crystal, symmetry, functional, remark, result
AlAuCo, F-43m, PET-OMat-S (machine-learned potential), not the ground state, cell volume V 207.2 Å³; number of formula units Z 4
Ag₅LaBa₂S₆, C2/m, CHGNet 0.3.0 (machine-learned potential), -, cell volume 689.2 Å³; number of atoms in the cell 28